In5P4Sb (Cm, no. 8) | DFT-HSE06 | conventional cell volume (20 atoms): 546.7 Å³
Br2ISc (P6_3/mmc, no. 194) | DFT-PBEsol | cell volume: 246.4 Å³ | number of formula units Z: 2
As3CdMgPPbSi (P1, no. 1) | SevenNet-0 (machine-learned potential) | cell volume (Z = 1): 216.6 Å³ | volume per atom: 27.08 Å³
MnZnO2 (Pmc21) | DFT-PBE | cell volume V: 104.1 Å³ | number of atoms in the cell: 8